Simulation summary

* monoclinic Ba2Zn(BO3)2 (C2/m, no. 12): DFT-r2SCAN unit-cell volume 277.6 Å³, number of formula units Z 2
* cubic K3AsO4 (I-43m, no. 217): DFT-HSE06 unit-cell volume 288.5 Å³, number of atoms in the cell 16
* monoclinic Cu4Zn2Sn2SeS7 (Pm, no. 6): PET-MAD-S 1.6+D3(BJ) (machine-learned potential) unit-cell volume (16 atoms) 318.5 Å³
* triclinic Sc4Mo4B3C3 (P-1, no. 2): DFT-r2SCAN unit-cell volume 190.0 Å³, number of atoms in the cell 14
* trigonal MgPd3Au2 (P-3m1, no. 164): DFT-PBEsol unit-cell volume 93.97 Å³, number of atoms in the cell 6
* cubic germanium telluride (Fm-3m, no. 225): DFT-PBE unit-cell volume (Z = 4) 219.0 Å³
* cubic sulfur (S) (Pm-3m, no. 221): PBE+D3(BJ) unit-cell volume 16.46 Å³, number of atoms in the cell 1
* HfTi7B4N4 (Cm): DFT-PBEsol unit-cell volume 326.1 Å³, number of atoms in the cell 32, volume per atom 10.19 Å³
* cubic potassium hexahydridoplatinate (K2PtH6) (Fm-3m, no. 225): vdW-DF3-opt2 unit-cell volume (Z = 4) 518.0 Å³, volume per atom 14.39 Å³
* hexagonal GaBNAs (P-6m2, no. 187): r²SCAN+rVV10 unit-cell volume 69.88 Å³, number of atoms in the cell 4
* Nb7Ge (P4/mmm): DFT-r2SCAN unit-cell volume (Z = 1) 142.3 Å³
* tetragonal Ni6Ga4AlTl (I4/mmm, no. 139): MACE-MPA-0 (machine-learned potential) unit-cell volume (Z = 2) 314.0 Å³, volume per atom 13.08 Å³
* Mg4RhNi6P6 (Im-3m): DFT-PBE unit-cell volume (34 atoms) 446.1 Å³, volume per atom 13.12 Å³
* monoclinic CsK2In2I5 (C2/m, no. 12): PET-MAD-S 1.6 (machine-learned potential) unit-cell volume (Z = 2) 926.2 Å³
* monoclinic Ba2HgO2Br2 (C2/m, no. 12): DFT-HSE06 unit-cell volume (14 atoms) 375.2 Å³, volume per atom 26.80 Å³
* LaCu2 (P6/mmm): DFT-PBEsol unit-cell volume 59.42 Å³, number of atoms in the cell 3, volume per atom 19.81 Å³
* monoclinic Cd3TeSe2 (Cc, no. 9): r²SCAN+rVV10 unit-cell volume 727.9 Å³, number of formula units Z 4, volume per atom 30.33 Å³
* cubic uranium trisilicide (USi3) (Pm-3m, no. 221): DFT-PBEsol unit-cell volume 63.27 Å³, number of formula units Z 1, volume per atom 15.82 Å³
* hexagonal LiTlI2 (P6_3/mmc, no. 194): r²SCAN+rVV10 unit-cell volume (8 atoms) 269.1 Å³
* delafossite silver indium oxide (R-3m, no. 166): SOGGA unit-cell volume (hexagonal axes, 12 atoms) 174.6 Å³
* ilmenite-type sodium niobate: DFT-PBEsol unit-cell volume (hexagonal axes) 383.0 Å³, number of formula units Z 6
* tetragonal ZrTaSi (I4/mmm, no. 139): DFT-r2SCAN unit-cell volume (12 atoms) 217.7 Å³
* tetragonal lanthanum copper oxyselenide (LaCuOSe) (P4/nmm, no. 129): DFT-PBE unit-cell volume 147.0 Å³, number of formula units Z 2
* alpha-arsenic tritelluride: DFT (LDA) unit-cell volume 550.8 Å³, number of formula units Z 4
* tetragonal BaSrZrNbO6 (P4mm, no. 99): DFT-PBE unit-cell volume (10 atoms) 143.1 Å³, volume per atom 14.31 Å³
* tetragonal Hg2CdZnS4 (I-42m, no. 121): HSEsol unit-cell volume 373.3 Å³, number of formula units Z 2
* monoclinic VIr2TeSe5 (Cm, no. 8): DFT-r2SCAN unit-cell volume (18 atoms) 379.0 Å³
* AlB2-type uranium diboride: DFT-PBEsol unit-cell volume (Z = 1) 32.19 Å³
* rhombohedral ErLuCl6 (R-3, no. 148): r²SCAN+rVV10 unit-cell volume (hexagonal axes) 631.7 Å³, number of atoms in the cell 24
* cubic Au4Pb4BiSb3 (P-43m, no. 215): DFT-PBEsol unit-cell volume 322.9 Å³, number of atoms in the cell 12
* trigonal SnW2O8 (P-3m1, no. 164): MACE-MPA-0+D3(BJ) (machine-learned potential) unit-cell volume 188.2 Å³, number of formula units Z 1, volume per atom 17.11 Å³
* SnTa2Te4 (P21/c): r²SCAN+rVV10 unit-cell volume (28 atoms) 783.2 Å³